Hg<sub>2</sub>Ge<sub>2</sub>AsP<sub>3</sub> in C2, self-trapped electron polaron; DFT (r2SCAN) (remark: no self-trapped carrier was found); trapping energy 0.00 eV